Calculated properties

* BaCa(BO3)F (Cm): r2SCAN electron DOS mass m_de 0.57 m_e, effective conduction band density of states (300 K) 1.1e+19 cm^-3, energy distance from the lowest conduction band to the next 0.82 eV, hole effective mass 4.0 m_e, hole density-of-states effective mass 4.2 m_e, N_v at 300 K 2.2e+20 cm^-3
* Pt2NiAl3 (P-4m2, tetragonal): LDA electronic density of states near the Fermi level (within about 0.2 eV) 0.501 states/eV per atom
* C2H9FeNO7P2 (P-1): r2SCAN+U+rVV10 and HSE06 wavenumber of the highest-lying longitudinal polar phonon 3528 cm⁻¹
* CaHfO3 (R-3): r2SCAN C15 12.7 GPa
* niobium digermanide (NbGe2) (I4/mmm, tetragonal): r2SCAN DOS at the Fermi level 0.29 per eV per atom
* InGa2AlAs4 (Amm2, orthorhombic): DD-r2SCANH theoretical direct gap E_g,dir 1.264 eV
* NiTi4S8 (C2/m), (100) surface, ending in half a plane of S over half a plane of Ti, half a plane of Ti, half a plane of S and S: r2SCAN γ_surf 0.45 J/m^2
* La5Si3O13 (P63/m, hexagonal): r2SCAN electron effective mass in the ab plane 4.0 m_e, electron m* (∥ c) 1.8 m_e
* BiInS3 (P21/m, monoclinic), p-type conduction: r2SCAN + spin-orbit coupling (remark: The undoped crystal's own electrons and holes change the coefficient by 10 μV/K or more up to 10¹⁸ per cm³ at 900 K, and the second set's often at heavier doping and lower temperature too. Those values hang on the gap, and on giving electrons and holes the same relaxation time. r2SCAN usually makes a gap too narrow. HSE06 gives these bands a gap of 1.39 eV) maximum PF/τ at 300 K 23 ×10¹⁰ W/(m K² s), maximum PF/τ at 600 K 43 ×10¹⁰ W/(m K² s), maximum PF/τ at 900 K 58 ×10¹⁰ W/(m K² s)
* Mg4Se3Cl2 (Fdd2, orthorhombic): r2SCAN+rVV10 ρ 3.52 g/cm3, formation energy ΔE_cp relative to the most competing phases 17 meV per atom, cohesive energy of the solid 3.71 eV/atom
* La2Sc3In4 (P21/c, monoclinic): r2SCAN 5d-projected local density of states at the Fermi level per eV per lanthanum atom 0.63, 4f-projected local density of states at the Fermi level per eV per lanthanum atom 0.058, 3d-projected local density of states at the Fermi level per eV per scandium atom 0.71, 5s-projected local density of states at the Fermi level per eV per indium atom 0.010, 5p-projected local density of states at the Fermi level per eV per indium atom 0.40
* AlB2-type tantalum diboride: PBEsol formation energy from the elements -0.72 eV/atom; vs measured: formation enthalpy -50.2 kcal/mol, or -0.726 eV/atom
* MgNi3B2 (P6422, hexagonal): r2SCAN (remark: metallic, and in good metals electrons carry most of the heat) electronic heat conductivity λ_e at 300 K by the Wiedemann–Franz–Lorenz law 22 W/(m·K), Pugh's ductility index (B/G) 2.15, P-wave velocity V_P 7.34 km s⁻¹, transverse wave speed c_T 3.94 km s⁻¹, average speed of sound 4.40 km s⁻¹, Debye temperature 611 K, glass limit of κ_lat 1.8 W/(m·K)
* K2Tl2MnO6 (C2/m, monoclinic): r2SCAN energy above the convex hull 54 meV per atom, cohesive energy of the solid 3.76 eV/atom, ρ 6.26 g/cm3, energy of formation including the spin-orbit interaction -1.372 eV/atom
* CrAsTe (P213, cubic), evaluated at temperature T = 600 K: r2SCAN median mean free path of heat carriers 69 nm, median speed of heat-carrying phonons 2.4 km s⁻¹, κ-weighted median phonon relaxation time 27 ps
* YMg2Ag (Cmcm): r2SCAN number of interstitial electrons per formula unit 0.18
* Li3(N2H4)(BH4)3 (P21, monoclinic): HSE06 clamped-ion dielectric permittivity ε(∞) 2.39, refractive index 1.55, optical anisotropy Δn 0.020, sub-bandgap reflectance 0.046, electronic polarizability α_e 14.9 Å³ per formula unit
* indium bismuthide (InBi) (P4/nmm, tetragonal): r2SCAN shear elastic modulus 13 GPa, Young's modulus (Y) 35 GPa
* Cs2Ti2S9 (R3, rhombohedral): r2SCAN+rVV10 shifted to the HSE06 gap theoretical energy difference ΔE (absorption onset minus band gap) 0.01 eV, direct absorption onset at α = 10 μm⁻¹ 2.06 eV, theoretical maximum power conversion efficiency of a 0.5 μm thick solar cell from direct absorption 22.0 %
* Zr9Mo4Ru (P63/mmc, hexagonal): r2SCAN average QTAIM charge of Zr 0.84 e, average QTAIM charge of Mo -1.27 e, average QTAIM charge of Ru -2.44 e
* Fr3NpF7 (Cm, monoclinic): r2SCAN+U formation energy from the elements -3.43 eV/atom
* Ni(111) on YTaO4(010) (M′-fergusonite structure): r2SCAN+rVV10 interface spacing 2.03 Å
* TiNb2V (P4/mmm, tetragonal): r2SCAN ρ × λ (worst axis) 7.34 ×10⁻¹⁶ Ω m²
* Rb2Na2SeS (P4mm, tetragonal): r2SCAN+rVV10 theoretical min. direct gap 2.79 eV
* RbIrCl6 (R-3m): r2SCAN+rVV10 energy above the convex hull 35 meV per atom, cohesive energy of the solid 3.09 eV/atom, ρ 3.91 g/cm3, E_coh with spin-orbit coupling 2.97 eV/atom
* CaHgUBr6 (P-31c, trigonal): r2SCAN+rVV10 shifted to the HSE06 gap refractive index n (λ → ∞) 1.85, clamped-ion dielectric permittivity ε(∞) 3.41, n at 589 nm 1.93, Δn(λ → ∞) 0.016, birefringence (λ = 589 nm) 0.008, direct absorption onset at α = 1 μm⁻¹ 1.90 eV
* calcium metaniobate (CaNb2O6) (C2/m, monoclinic), (001) in-plane biaxial strain of +1%, no out-of-plane cell relaxation: r2SCAN wavenumber of the lowest-lying optical phonon at the Brillouin zone centre (negative if imaginary) 136.9 cm⁻¹, ε_∞ (isotropic average) 3.935, static refractive index n(0) averaged over directions 1.984; vs measured: CaNb2O6 (fersmite, Pbcn): refractive index 2.07 (at 589 nm, least principal value, natural mineral, about 6 wt% rare-earth oxides and 2 wt% TiO2)
* TiCoNi2Sb4 (P-3m1, trigonal): r2SCAN+rVV10 ρ 8.26 g/cm3, formation energy ΔE_cp relative to the most competing phases 119 meV per atom, cohesive energy of the solid 4.14 eV/atom, density of states at the Fermi energy 0.62 per eV per atom
* K2MgGeS4 (I-42m, tetragonal): HSE06 (remark: doubtful: it includes the strain energy of another functional's geometry) formation energy from the elements -1.15 eV/atom
* Mg4ZrTa3N8 (R-3m, rhombohedral): r2SCAN reflectivity at 450 nm 21 %, reflectivity at 550 nm 9 %, reflectivity at 633 nm 36 %, reflectivity at 650 nm 46 %
* Co2Ag (I4/mmm, tetragonal): PBEsol (remark: without LO-TO splitting) ω_max(Γ) 268 cm⁻¹
* Ca4As2S (I-42d): r2SCAN energy above the convex hull 17 meV per atom, cohesive energy of the solid 4.10 eV/atom, ρ 3.30 g/cm3